Calculated properties

Calculations on In12Sn6Bi (space group R-3m) with DFT-r2SCAN yield an atomisation energy per atom of 2.59 eV atom⁻¹, a density of states at the Fermi energy of 0.42 per eV per atom, a bare electronic specific heat coefficient γ of 19.0 mJ/(mol K²), a crystallographic density D_x of 6.92 g/cc and a spin-orbit-corrected formation energy per atom of 0.074 eV atom⁻¹.